Calculated properties

GdYGaAlO6 (P-1) by hybrid DFT (HSE06) => cell volume 213.4 Å³, number of atoms in the cell 20
BaPaO3 (Pm-3m) by DFT (r2SCAN) => cell volume (Z = 1) 90.55 Å³
HfSiS (P4/nmm) by BLYP => cell volume (6 atoms) 106.2 Å³
Pd5Zn (C2/m) by DFT-PBEsol => cell volume (12 atoms) 171.9 Å³
LiMgInO3 (Imm2) by r2SCAN+rVV10 => cell volume 121.7 Å³, number of formula units Z 2, volume per atom 10.14 Å³
α-FeSO4 by PBE+U => cell volume 282.1 Å³, number of atoms in the cell 24, volume per atom 11.75 Å³
Pd3Ag2Ga (Cmmm) by DFT (r2SCAN) => cell volume 372.0 Å³, number of formula units Z 4
TiHf2VO8 (Pmmm) by PET-OMat-S (machine-learned potential) => cell volume (12 atoms) 139.4 Å³
TiTaWN3 (Pm) by DFT-PBEsol => cell volume 120.2 Å³, number of atoms in the cell 12, volume per atom 10.02 Å³
Cs2RbCrF6 (Fm-3m) by PBE+U => cell volume 818.8 Å³, number of formula units Z 4
CaFe2O4 (Pnma) by DFT (r2SCAN) => cell volume 296.0 Å³, number of atoms in the cell 28
NpH3 (P-3m1) by DFT (LDA) => cell volume 71.62 Å³, number of formula units Z 2